DFT results

r2SCAN, against HSE06's band edges gives interstitial Mn in Cd3ZnTe4 [I-42m] an ionisation energy of the defect's deepest level with respect to the closer band edge of 0.07 eV.